DFT results

Crystal  Space group  Method  Alloy formation enthalpy from the F-43m parent compounds BP and BAs [meV atom⁻¹]
B2AsP  P-4m2  PET-OMat-S (machine-learned potential)  18.03